DFT results

r2SCAN+D4 run on Sb2As2OSe2S3 (P21, #4) finished: volume of the conventional unit cell (Z = 2) = 493.6 Å³